First-principles data

Crystal  Space group  Method  Remark  Result
UTe2Br6  P-1  r²SCAN+rVV10  -  total magnetic moment per formula unit 0.00 μB
Y2GeCl2  P-3m1  r²SCAN+rVV10  -  net magnetic moment 0.00 μB/formula unit
Ti14SiO30  P-42m  r2SCAN  -  magnetic moment per formula unit 0.00 μB
RbYbBr₃  Pnma  r²SCAN+rVV10  -  net moment per formula unit 0.00 μB
CaMgFeTe₃  Cc  r2SCAN  -  magnetic moment per formula unit 0.00 μB
Mo₆Mn₂Co₄C  Fd3̄m  PBE  another spin order may be lower  total magnetic moment 2.57 μB per formula unit
CdSc₂Se₄  Fd3̄m  r2SCAN  -  magnetic moment 0.00 μB/formula unit
LaPtAs  F4̄3m  r²SCAN+D4  -  magnetic moment 0.00 μB per formula unit
Bi₂TiO₅  Cmc2₁  r2SCAN  -  net magnetic moment 0.00 μB/formula unit
BaCd₃S₄  P3₁21  r²SCAN+rVV10  -  total magnetic moment 0.00 μB per formula unit
Ti₂Ni₃Bi₃  P4/m  r²SCAN+rVV10  -  total magnetic moment 0.00 μB per formula unit
V3MoO6  R3  SCAN  other calculations of this phase find no net moment  total spin moment 6.1 μB per formula unit
Ca₂YRuO₆  P2₁  r2SCAN  -  net magnetisation per formula unit 0.00 μ_B
HfVSe₂Te₂  Cm  HISS  another spin order may be lower  total spin moment 1.67 μB per formula unit
ZnP₂  P6₃/mmc  optB86b-vdW  -  total magnetic moment per formula unit 0.00 μB
Nb2Se3  P21/m  r2SCAN  -  total magnetic moment 0.00 μB per formula unit
Hg3UTe2Br6  C2/m  r²SCAN+U  -  total magnetic moment 2.00 μB per formula unit
Zr₅Co  Cmcm  r2SCAN  -  total spin moment 0.00 μB per formula unit
MoCo₂NiAl₂  I4mm  LDA  -  magnetic moment 0.00 μB per formula unit
Li₃InO₃  R3̄  r2SCAN  -  magnetic moment 0.00 μB per formula unit
Sn₅Te₆  P1̄  r2SCAN  -  total spin moment per formula unit 0.00 μB
TaCo₆Al₅  Cmmm  BEEF-vdW  other calculations of this phase find no net moment  net moment 2.35 μB/formula unit
Cs₂SnSe₃  Pnma  r2SCAN  -  total spin moment per formula unit 0.00 μB
LiNiSiO₄  Imma  r2SCAN  another spin order may be lower  magnetic moment per formula unit 1.00 μB